tetragonal FeLiS2 (space group I-42d, tetragonal) by HSE06 => unit cell volume (Z = 4) 320.3 Å³
triclinic V3O4 (space group P1, triclinic) by r2SCAN+U => unit cell volume (Z = 1) 74.20 Å³, volume per atom 10.60 Å³
YbAs (space group Fm-3m) by PBE0 => unit cell volume 203.0 Å³, number of atoms in the cell 8
AlLuO3 (space group C2/m) by MACE-MPA-0+D3(BJ) (machine-learned potential) => unit cell volume 253.7 Å³, number of atoms in the cell 20
HgCdTe2 (space group Ima2) by MACE-MPA-0 (machine-learned potential) => unit cell volume 1181 Å³, number of formula units Z 8
monoclinic In4BrCl3 (space group Cm, monoclinic) by PBEsol => unit cell volume 452.4 Å³, number of atoms in the cell 16
orthorhombic PdPt2Ta (space group Pmmn, orthorhombic) by PET-OMAD-S (machine-learned potential) => unit cell volume 121.4 Å³, number of formula units Z 2
tetragonal AgLiCs2Br4 (space group P-4m2, tetragonal) by r²SCAN => unit cell volume 270.6 Å³, number of atoms in the cell 8
Cu3TeS2 (space group C2/m) by r²SCAN => unit cell volume (Z = 4) 458.9 Å³
CaCu5-type LaCu5 (space group P6/mmm) by PBEsol => unit cell volume 91.20 Å³, number of formula units Z 1
Ag (space group Fm-3m) by r²SCAN => unit cell volume 69.28 Å³, number of atoms in the cell 4, volume per atom 17.32 Å³
Ta6Mo12Ga5AlB24 (space group Pmmm) by r²SCAN => unit cell volume 495.4 Å³, number of atoms in the cell 48
BaCuBi (space group P-6m2) by AM05 => unit cell volume 89.57 Å³, number of formula units Z 1
tetragonal CuBaSeF (space group P4/nmm, tetragonal) by RPBE => unit cell volume 175.0 Å³, number of atoms in the cell 8
hexagonal AlPtZr (space group P6_3/mmc, hexagonal) by EAM (force field) => unit cell volume 113.1 Å³, number of formula units Z 2
triclinic Re3W2O2N8H5 (space group P1, triclinic) by r2SCAN+rVV10 => unit cell volume 182.8 Å³, number of atoms in the cell 20
triclinic IrBe8Zn7S16 (space group P1, triclinic) by r²SCAN => unit cell volume (Z = 1) 545.6 Å³
tetragonal Al4CuMo (space group I4/mmm, tetragonal) by LDA => unit cell volume (Z = 2) 204.2 Å³
rhombohedral ReW3 (space group R-3m, rhombohedral) by EAM (force field) => unit cell volume (hexagonal axes) 181.3 Å³, number of formula units Z 3
rhombohedral AlPtCaLa (space group R3m, rhombohedral) by AM05 => unit cell volume (hexagonal axes) 355.0 Å³, number of formula units Z 3
tetragonal SnIn2LaBa4O10 (space group P4/mmm, tetragonal) by r²SCAN => unit cell volume (Z = 1) 301.5 Å³
tetragonal WTiGe (space group I4mm, tetragonal) by r²SCAN => unit cell volume 92.71 Å³, number of atoms in the cell 6
trigonal RhIr2Mg6 (space group P-3m1, trigonal) by PET-OMAD-S (machine-learned potential) => unit cell volume 146.4 Å³, number of formula units Z 1, volume per atom 16.27 Å³
orthorhombic Au2V (space group Cmcm, orthorhombic) by PET-OMATPES (a learned potential that was trained on r2SCAN), at its own relaxed structure and not DFT's (remark: in space group I4/mmm) => unit cell volume 208.8 Å³, number of formula units Z 4